First-principles data

K2Os3O5Cl7 (space group C2/c), 189Os Mössbauer spectrum; DFT (r2SCAN); mean isomer shift against a source of ¹⁸⁹Ir: 0.15 mm/s